Calculated properties

Mn2O8PaY [C2]
functional: r2SCAN+U
mean Y Bader volume: 11.9 Å^3
mean Mn Bader volume: 6.9 Å^3
mean Pa Bader volume: 15.1 Å^3
mean O Bader volume: 11.9 Å^3

C10H10N4O4S2 [P21/c]
functional: DFT-HSE06
computed band gap E_g: 3.4 eV

FeNiY2 [Amm2]
functional: DFT-r2SCAN
average Y Bader charge: 1.44 e
average Fe Bader charge: -1.25 e
average Ni Bader charge: -1.64 e

FeTe2Zr6 [P-62m]
functional: Meep, on r2SCAN
248 nm extinction ratio as a wire-grid polarizer: 27.5 dB
TM transmittance of the wire-grid polarizer at 248 nm: 46 %

NiAgBi2 [P-3m1]
functional: DFT-r2SCAN
interband contribution to ε_2 at 0.5 eV: 36
interband contribution to ε_2 at 0.75 eV: 49
interband contribution to ε_2 at 1 eV: 49
interband contribution to ε_2 at 1.25 eV: 47
interband contribution to ε_2 at 1.5 eV: 34
interband contribution to ε_2 at 2 eV: 22

GeN4Sc2Zn [I-42m], with the lattice vectors of ZnIn2GeN4
functional: MACE-MPA-0+D3(BJ) (machine-learned potential)
polycrystalline shear modulus in the Voigt-Reuss-Hill approximation: 42.16 GPa
Young's modulus (Voigt–Reuss–Hill average): 112.0 GPa
elastic modulus C11: 157.7 GPa
elastic modulus C12: 106.1 GPa
elastic modulus C13: 79.84 GPa
elastic modulus C33: 138.7 GPa

Rh3Sm2Zn [R-3m], (21-31) surface plane
functional: DFT-r2SCAN
surface formation energy: 1.6 J m-2

KNaNbO5Sm [P4/nmm]
functional: DFT-r2SCAN
remark: 4f levels left out
distance to the convex hull: 0.0 meV per atom
density ρ: 4.81 g/cm³

Bi2C15O15W3 [P-1]
functional: rVV10
remark: without LO-TO splitting
maximum zone-center phonon frequency (no LO-TO splitting): 2043 cm-1

double perovskite Ba2MgWO6 [Fm-3m], Ba vacancy
functional: r2SCAN with HSE06 band edges
remark: further charges may be stable
E_ZPL (electron capture, initial charge -1): 3.25 eV
reorganisation energy λ for electron capture by a centre of charge -1: 1.18 eV
average phonon energy for electron capture in charge state -1: 49 meV
lower-bound estimate of the Huang–Rhys parameter S for electron trapping in charge state -1: 23.8
configuration-coordinate crossing-point barrier for electron capture by the -1 charge state: 0.91 eV
PL band maximum ħω_max for radiative capture of a CBM electron in charge state -1: 2.07 eV

stannite Cu2HgSiTe4 [I-42m], P on Si's site
functional: DFT-HSE06
(0/+1) CTL above the VBM: 0.65 eV

Ag2BaSe4Sn [I222]
functional: r2SCAN + SOC
remark: The undoped crystal's own electrons and holes change the coefficient by 10 μV/K or more up to 10¹⁸ per cm³ at 600 K and up to 10¹⁹ at 900 K, and the second set's often at heavier doping and lower temperature too. Those values hang on the gap, and on giving electrons and holes the same relaxation time. r2SCAN usually makes a gap too narrow. HSE06 gives these bands a gap of 0.88 eV
intrinsic σ/τ along the a axis at 300 K: 0.00031 ×10¹⁸ per Ω m s
intrinsic σ/τ along the a axis at 600 K: 0.052 ×10¹⁸ per Ω m s
intrinsic σ/τ along the a axis at 900 K: 0.37 ×10¹⁸ per Ω m s
undoped conductivity σ along lattice vector b divided by scattering time τ at 300 K: 0.00026 ×10¹⁸ per Ω m s
undoped conductivity σ along lattice vector b divided by scattering time τ at 600 K: 0.044 ×10¹⁸ per Ω m s
undoped conductivity σ along lattice vector b divided by scattering time τ at 900 K: 0.32 ×10¹⁸ per Ω m s

CsNpO6Pb [Imma]
functional: DFT-r2SCAN
energy separation ΔE to the next valence band: 0.01 eV

double perovskite Ba2O6SbY [Fm-3m]
functional: DFT-HSE06
average volume per atom: 15 Å3/atom

CCo2SnY2 [Immm], 119Sn Mössbauer spectroscopy
functional: DFT-r2SCAN
Sn Mössbauer isomer shift with respect to CaSnO3 or SnO2: 1.58 mm/s
Sn Mössbauer ΔE_Q: 1.71 mm/s
electric field gradient V_zz at Sn: -20.0 ×10²¹ V/m²
quadrupole asymmetry parameter for tin: 0.45

AgF6LiZn2 [C2/c]
functional: DFT-r2SCAN
m_e*: 0.57 m₀